Computed values

- monoclinic Ca$_2$WMoO$_6$ (space group P2$_1$/c): r2SCAN+U average Bader volume per Ca atom 11.5 Å3, average Bader volume per W atom 9.6 Å3, average Bader volume per Mo atom 12.2 Å3, average Bader volume per O atom 12.8 Å3
- C2H10F10N2Np2 (space group C2/c): r2SCAN+rVV10 average Bader volume per N atom 12.6 Å3, average Bader volume per H atom 3.4 Å3, average Bader volume per Np atom 14.6 Å3, average Bader volume per C atom 7.7 Å3, average Bader volume per F atom 13.4 Å3
- tetragonal Ta$_2$Ru$_3$Zn (space group P4/mmm): r²SCAN average Bader volume per Ta atom 12.7 Å3, average Bader volume per Ru atom 17.7 Å3, average Bader volume per Zn atom 11.7 Å3
- hexagonal CaY$_2$Si$_6$ (space group P6/mmm): r²SCAN average Bader volume per Ca atom 13.2 Å3, average Bader volume per Y atom 15.8 Å3, average Bader volume per Si atom 21.6 Å3
- rock-salt RhH: r²SCAN average Bader volume per Rh atom 13.5 Å3, average Bader volume per H atom 2.7 Å3
- tetragonal VAu$_8$ (space group I4/mmm): r²SCAN average Bader volume per V atom 10.7 Å3, average Bader volume per Au atom 18.2 Å3
- YAg3Se3 (space group P-31m): r²SCAN average Bader volume per Ag atom 20.5 Å3, average Bader volume per Y atom 15.3 Å3, average Bader volume per Se atom 29.6 Å3
- La2Pt3Ga6 (space group P-62m): r²SCAN average Bader volume per La atom 21.5 Å3, average Bader volume per Pt atom 25.7 Å3, average Bader volume per Ga atom 16.8 Å3
- monoclinic TlAgCuBr$_3$ (space group P2$_1$/m): r2SCAN+rVV10 average Bader volume per Tl atom 30.0 Å3, average Bader volume per Ag atom 19.8 Å3, average Bader volume per Cu atom 13.6 Å3, average Bader volume per Br atom 31.5 Å3
- monoclinic Ba$_3$CuSn$_3$ (space group C2/m): r²SCAN average Bader volume per Ba atom 31.5 Å3, average Bader volume per Cu atom 25.0 Å3, average Bader volume per Sn atom 43.1 Å3
- hexagonal EuPt$_4$B (space group P6/mmm): r²SCAN average Bader volume per Eu atom 17.7 Å3, average Bader volume per Pt atom 18.7 Å3, average Bader volume per B atom 6.2 Å3
- TlAgAcCl5 (space group C2/c): r2SCAN+rVV10 average Bader volume per Tl atom 31.4 Å3, average Bader volume per Ag atom 22.9 Å3, average Bader volume per Ac atom 24.6 Å3, average Bader volume per Cl atom 33.9 Å3
- tetragonal SrPdAgGa$_2$ (space group P4/nmm): r²SCAN average Bader volume per Sr atom 19.1 Å3, average Bader volume per Pd atom 22.3 Å3, average Bader volume per Ag atom 25.1 Å3, average Bader volume per Ga atom 19.1 Å3
- tetragonal Ba$_2$MgAu$_3$Zn$_4$ (space group P-4m2): r²SCAN average Bader volume per Ba atom 26.4 Å3, average Bader volume per Mg atom 9.0 Å3, average Bader volume per Au atom 29.7 Å3, average Bader volume per Zn atom 19.8 Å3
- trigonal AgAsSe$_2$ (space group P3m1): r2SCAN+rVV10 average Bader volume per Ag atom 23.4 Å3, average Bader volume per As atom 23.0 Å3, average Bader volume per Se atom 29.9 Å3
- TlTi3N (space group #221): r²SCAN average Bader volume per Ti atom 11.3 Å3, average Bader volume per Tl atom 28.5 Å3, average Bader volume per N atom 12.1 Å3